ScGaO3 (C2/m)
functional: DFT-r2SCAN
maximum eigenvalue of the hole effective-mass tensor: 10 m_0
VB1–VB2 splitting at the VBM: 0.28 eV
minimum energy spacing between the highest and second-highest valence bands near the band edge: 0.22 eV
absolute VBM offset between spin channels: 0.00 eV

Ca12Ag6Ga (Im-3)
functional: DFT-r2SCAN
4d-projected electron count per Ag site in the occupied bands: 9.9
band center ε_4d − E_F of occupied Ag states: -5.12 eV
4s-projected electron count per Ga site in the occupied bands: 1.7
band center ε_4s − E_F of occupied Ga states: -5.41 eV
4p-projected electron count per Ga site in the occupied bands: 3.7
band center ε_4p − E_F of occupied Ga states: -0.98 eV

K3LiHg2F9 (P-3m1)
functional: DFT-HSE06
maximum absolute site-projected moment within Hg spheres: 0.17 μ_B
maximum absolute site-projected moment within F spheres: 0.12 μ_B

Ba1 C2 Fe2 (I4/mmm), ε_biax = +3% in the (001) plane, all other strains zero
functional: MACE-MPA-0 (machine-learned potential)
energy difference ΔE with respect to the unstrained lattice: 25.96 meV/atom
⟨σ_∥⟩ (tension positive): 9.580 GPa